Calculated properties

At the r²SCAN level, Ta5Pt [#12] (remark: −1.20 eV and −1.06 eV on other faces) shows an adsorption energy of H by r2SCAN of -0.973 eV.